formula, symmetry, theory, result
ZnPt2In, Pmm2, HISS, unit cell volume (4 atoms) 63.66 Å³
Cd3SeI4, P1, DFT-HSE06, unit cell volume (8 atoms) 324.6 Å³; volume per atom 40.58 Å³